First-principles data

Cu2PdGe in I-4m2 by HSE06 → computed bandgap energy 0.00 eV
Fe2GeO5 in P-1 by r2SCANh → computed bandgap energy 2.39 eV
Ga2 La6 Pd1 in P-62m by r2SCAN → computed bandgap energy 0.00 eV
Au2 La1 Si2 Y1 in P-3m1 by HSE06 → computed bandgap energy 0.00 eV
Ba1 In2 Sn2 Sr1 in P6₃/mmc by r2SCAN → computed bandgap energy 0.00 eV
LiBiMgF6 in P-31c by HSE06 → computed bandgap energy 6.65 eV
S2 Sn1 Sr1 in Pmn2₁ by r2SCAN+rVV10 → computed bandgap energy 0.83 eV
cubic perovskite caesium magnesium fluoride, input structure in space group P4/mbm by HSE06 → computed bandgap energy 9.01 eV